Simulation summary

When AgSO₃ (silver dithionate) (P2₁/c) is calculated with DFT (r2SCAN), the volume of the unit cell is 304.2 Å³, the number of formula units Z is 4 and the volume per atom is 15.21 Å³.
When Si₄C (I4₁/amd) is calculated with DFT-LDA, the volume of the unit cell (Z = 4) is 304.6 Å³.
We ran DFT (r2SCAN) on Na9Sn4 (P63/mmc) and found that its volume of the unit cell (26 atoms) is 725.9 Å³.
We ran GFN1-xTB (tight binding) on SiC (carborundum) (Imm2) and found that its volume of the unit cell is 97.06 Å³, its number of formula units Z is 4 and its volume per atom is 12.13 Å³.
When Sn₃SbSe₆ (P2₁/m) is calculated with r2SCAN+rVV10, the volume of the unit cell is 542.0 Å³ and the number of atoms in the cell is 20.
We ran DFT (r2SCAN) on SrMgAg₂In₂ (P-3m1) and found that its volume of the unit cell (6 atoms) is 149.3 Å³.
When SnSiO₄ (F-43m) is calculated with PBE+rVV10L, the volume of the unit cell is 543.8 Å³, the number of formula units Z is 4 and the volume per atom is 22.66 Å³.
When In₃AlN₂Sb₂ (Cm) is calculated with PET-OMAD-S (machine-learned potential), the volume of the unit cell (16 atoms) is 345.5 Å³ and the volume per atom is 21.59 Å³.
When SrCuP (P-6m2) is calculated with PET-OMAD-S (machine-learned potential), the volume of the unit cell (Z = 1) is 60.57 Å³.
When huntite-type SmAl₃(BO₃)₄ is calculated with r2SCAN+rVV10, the volume of the unit cell (hexagonal axes) is 543.0 Å³ and the number of atoms in the cell is 60.
When W₁₂O₃₂N (Amm2) is calculated with DFT (r2SCAN), the volume of the unit cell is 1220 Å³, the number of formula units Z is 2 and the volume per atom is 13.56 Å³.
We ran DFT (PBEsol) on SrCa₃O₄ (R-3m) and found that its volume of the unit cell (hexagonal axes) is 345.9 Å³ and its number of formula units Z is 3.
When Ba3Hf2ZrO9 (P4/mmm) is calculated with hybrid DFT (HSE06), the volume of the unit cell (Z = 1) is 219.3 Å³.
When LiAlS₂ (lithium aluminum disulfide) (P6₃/mmc) is calculated with DFT (r2SCAN), the volume of the unit cell is 155.9 Å³, the number of formula units Z is 2 and the volume per atom is 19.48 Å³.
We ran r2SCAN+rVV10 on Cs₃RbKI₅ (P4mm) and found that its volume of the unit cell (10 atoms) is 439.9 Å³.
We ran r2SCAN+U on Mn6O7F5 (P1) and found that its volume of the unit cell is 190.6 Å³ and its number of atoms in the cell is 18.